First-principles data

Os(0001)–La2SiO5(100) (X1 oxyorthosilicate structure) interface
functional: r²SCAN+rVV10
spacing: 2.19 Å

FeRu8 intermetallic (I4/mmm, No. 139)
functional: r²SCAN
shear modulus: 167 GPa
Young's modulus: 421 GPa